GaTiTaO6 in P4_2nm, No. 102; r2SCAN; maximum electronic contribution to the Pockels coefficient: 0.46 pm/V
Ba3CaO4 in Amm2; r2SCAN; maximum electronic contribution to the Pockels coefficient: 0.74 pm/V